DFT results

We ran PBEsol on TlSbO3 (R-3) and found that its conventional cell volume (hexagonal axes, 30 atoms) is 531.2 Å³ and its volume per atom is 17.71 Å³. We ran r2SCAN on stannite CoCu₂S₄Sn and found that its conventional cell volume (Z = 2) is 310.2 Å³ and its volume per atom is 19.39 Å³. When YNbSe4 (I41/a) is calculated with r2SCAN, the conventional cell volume (24 atoms) is 635.6 Å³. When F₆Rb₃Rh (Fm3̄m, no. 225) is calculated with r²SCAN+rVV10, the conventional cell volume is 743.6 Å³ and the number of atoms in the cell is 40. When AlGaN₃Y (P2₁, no. 4) is calculated with SevenNet-l3i5 (machine-learned potential), the conventional cell volume is 157.9 Å³ and the number of atoms in the cell is 12. When LiNa₂Sb (F4̄3m, no. 216) is calculated with HSE06, the conventional cell volume is 367.5 Å³, the number of atoms in the cell is 16 and the volume per atom is 22.97 Å³. When COS (R3m, no. 160) is calculated with r2SCAN, the conventional cell volume (hexagonal axes, Z = 3) is 203.1 Å³. When ScRh4Si2 (P42/mnm) is calculated with PBEsol, the conventional cell volume is 205.1 Å³ and the number of formula units Z is 2.